Crystal  Space group  Theory  Volume [Å³/atom]
cubic CoIrSc2  Fm-3m  MACE-MPA-0 (machine-learned potential)  16.2